Computed values

Q: What does HSE06 + spin-orbit coupling give for MoP2 (Cmc21, No. 36)?
A: The undoped Seebeck coefficient at room temperature is 3 μV K⁻¹, the undoped Seebeck coefficient at 600 K is 1 μV K⁻¹ and the undoped Seebeck coefficient at 900 K is -2 μV K⁻¹.

Q: What does r2SCAN + spin-orbit coupling give for K2PdSe2 (Immm) (remark: The undoped crystal's own electrons and holes change the coefficient by 10 μV/K or more up to 10¹⁹ per cm³ at 900 K, and the second set's often at heavier doping and lower temperature too. Those values, of which some even have their sign reversed, hang on the gap, and on giving electrons and holes the same relaxation time. r2SCAN usually makes a gap too narrow. HSE06 gives these bands a gap of 1.62 eV)?
A: The a-axis Seebeck coefficient αa (undoped, T = 600 K) is -393 μV K⁻¹, the a-axis Seebeck coefficient αa (undoped, T = 900 K) is -266 μV K⁻¹, the Seebeck coefficient along b at zero doping and T = 600 K is -766 μV K⁻¹, the Seebeck coefficient along b at zero doping and T = 900 K is -541 μV K⁻¹, the intrinsic Seebeck coefficient along the c axis at 600 K is 463 μV K⁻¹ and the intrinsic Seebeck coefficient along the c axis at 900 K is 424 μV K⁻¹.

Task: estimate the r2SCAN + spin-orbit coupling result for In2Se2S (C2/m, No. 12).
Answer: intrinsic thermopower along the most conductive direction at 900 K -720 μV K⁻¹, intrinsic thermopower along the second most conductive direction at 900 K -198 μV K⁻¹ and undoped Seebeck coefficient along the third-best conducting direction at 900 K -548 μV K⁻¹

Task: estimate the r2SCAN + spin-orbit coupling result for NdPt3B (P4mm, No. 99) (remark: The undoped crystal's own electrons and holes change the coefficient by 10 μV/K or more up to 10²¹ per cm³ at 300 K, up to 10²¹ at 600 K and up to 10²¹ at 900 K, and the second set's often at heavier doping and lower temperature too. Those values, of which some even have their sign reversed, hang on the overlap, and on giving electrons and holes the same relaxation time. r2SCAN can close a real gap. In the DFT code and without spin-orbit coupling, HSE06 gives these bands no gap).
Answer: a-axis Seebeck coefficient αa (undoped, T = 300 K) 0 μV K⁻¹, a-axis Seebeck coefficient αa (undoped, T = 600 K) 0 μV K⁻¹, a-axis Seebeck coefficient αa (undoped, T = 900 K) 1 μV K⁻¹, intrinsic Seebeck coefficient along the c axis at room temperature -5 μV K⁻¹, intrinsic Seebeck coefficient along the c axis at 600 K -10 μV K⁻¹ and intrinsic Seebeck coefficient along the c axis at 900 K -13 μV K⁻¹

Q: What does HSE06 + spin-orbit coupling give for Bi4GeTe7 (P-3m1)?
A: The a-axis Seebeck coefficient αa (undoped, T = 300 K) is -26 μV K⁻¹.

Q: What does r2SCAN + spin-orbit coupling give for La2AgGaS5 (Cmc21, No. 36) (remark: The undoped crystal's own electrons and holes change the coefficient by 10 μV/K or more up to 10¹⁸ per cm³ at 900 K, and the second set's often at heavier doping and lower temperature too. Those values hang on the gap, and on giving electrons and holes the same relaxation time. r2SCAN usually makes a gap too narrow. HSE06 gives these bands a gap of 2.11 eV)?
A: The a-axis Seebeck coefficient αa (undoped, T = 900 K) is -826 μV K⁻¹, the Seebeck coefficient along b at zero doping and T = 900 K is 760 μV K⁻¹ and the intrinsic Seebeck coefficient along the c axis at 900 K is -447 μV K⁻¹.

Q: What does HSE06 + spin-orbit coupling give for CaAl2Ge2 (P-3m1, No. 164)?
A: The undoped Seebeck coefficient at room temperature is -65 μV K⁻¹, the undoped Seebeck coefficient at 600 K is -74 μV K⁻¹ and the undoped Seebeck coefficient at 900 K is -75 μV K⁻¹.

Task: estimate the r2SCAN + spin-orbit coupling result for IrGeP (Pmn21, No. 31) (remark: The undoped crystal's own electrons and holes change the coefficient by 10 μV/K or more up to 10¹⁸ per cm³ at 300 K, up to 10¹⁹ at 600 K and up to 10²⁰ at 900 K, and the second set's often at heavier doping and lower temperature too. Those values hang on the gap, and on giving electrons and holes the same relaxation time. r2SCAN usually makes a gap too narrow. HSE06 gives these bands a gap of 0.45 eV).
Answer: a-axis Seebeck coefficient αa (undoped, T = 300 K) 111 μV K⁻¹, a-axis Seebeck coefficient αa (undoped, T = 600 K) 56 μV K⁻¹, a-axis Seebeck coefficient αa (undoped, T = 900 K) 30 μV K⁻¹, Seebeck coefficient along b at zero doping and T = 300 K -139 μV K⁻¹, Seebeck coefficient along b at zero doping and T = 600 K -126 μV K⁻¹ and Seebeck coefficient along b at zero doping and T = 900 K -107 μV K⁻¹

Task: estimate the r2SCAN + spin-orbit coupling result for ordered Mg0.2Cd0.8Te (R3m, No. 160).
Answer: undoped Seebeck coefficient at 600 K -722 μV K⁻¹ and undoped Seebeck coefficient at 900 K -492 μV K⁻¹

Task: estimate the HSE06 + spin-orbit coupling result for AgSn2TeS3 (R-3m, No. 166).
Answer: a-axis Seebeck coefficient αa (undoped, T = 300 K) -754 μV K⁻¹, a-axis Seebeck coefficient αa (undoped, T = 600 K) -412 μV K⁻¹, a-axis Seebeck coefficient αa (undoped, T = 900 K) -305 μV K⁻¹, intrinsic Seebeck coefficient along the c axis at room temperature 339 μV K⁻¹, intrinsic Seebeck coefficient along the c axis at 600 K 213 μV K⁻¹ and intrinsic Seebeck coefficient along the c axis at 900 K 137 μV K⁻¹

Q: What does HSE06 + spin-orbit coupling give for KTlO (C2/m)?
A: The undoped Seebeck coefficient at 900 K is -611 μV K⁻¹.

Q: What does r2SCAN + spin-orbit coupling give for LuHCl (R-3m) (remark: The undoped crystal's own electrons and holes change the coefficient by 10 μV/K or more up to 10²⁰ per cm³ at 300 K, up to 10²⁰ at 600 K and up to 10²⁰ at 900 K, and the second set's often at heavier doping and lower temperature too. Those values, of which some even have their sign reversed, hang on the overlap, and on giving electrons and holes the same relaxation time. r2SCAN can close a real gap. HSE06 gives these bands no gap)?
A: The a-axis Seebeck coefficient αa (undoped, T = 300 K) is -23 μV K⁻¹, the a-axis Seebeck coefficient αa (undoped, T = 600 K) is -32 μV K⁻¹, the a-axis Seebeck coefficient αa (undoped, T = 900 K) is -34 μV K⁻¹, the intrinsic Seebeck coefficient along the c axis at room temperature is -36 μV K⁻¹, the intrinsic Seebeck coefficient along the c axis at 600 K is -72 μV K⁻¹ and the intrinsic Seebeck coefficient along the c axis at 900 K is -95 μV K⁻¹.

Task: estimate the HSE06 + spin-orbit coupling result for Si2Te3S (Cm).
Answer: undoped Seebeck coefficient at 900 K -446 μV K⁻¹

Q: What does r2SCAN + spin-orbit coupling give for K3Ag3As2 (R-3m, No. 166)?
A: The a-axis Seebeck coefficient αa (undoped, T = 600 K) is -717 μV K⁻¹, the a-axis Seebeck coefficient αa (undoped, T = 900 K) is -563 μV K⁻¹ and the intrinsic Seebeck coefficient along the c axis at 900 K is 101 μV K⁻¹.

Task: estimate the r2SCAN + spin-orbit coupling result for Y4MgSe7 (Cm, No. 8) (remark: The undoped crystal's own electrons and holes change the coefficient by 10 μV/K or more up to 10¹⁸ per cm³ at 900 K, and the second set's often at heavier doping and lower temperature too. Those values hang on the gap, and on giving electrons and holes the same relaxation time. r2SCAN usually makes a gap too narrow. HSE06 gives these bands a gap of 1.31 eV).
Answer: undoped Seebeck coefficient at 600 K -22 μV K⁻¹ and undoped Seebeck coefficient at 900 K -37 μV K⁻¹

Task: estimate the r2SCAN + spin-orbit coupling result for Sb2OSeS (C2/m, No. 12) (remark: The undoped crystal's own electrons and holes change the coefficient by 10 μV/K or more up to 10¹⁸ per cm³ at 900 K, and the second set's often at heavier doping and lower temperature too. Those values hang on the gap, and on giving electrons and holes the same relaxation time. r2SCAN usually makes a gap too narrow. HSE06 gives these bands a gap of 1.57 eV).
Answer: undoped Seebeck coefficient at 600 K -595 μV K⁻¹ and undoped Seebeck coefficient at 900 K -459 μV K⁻¹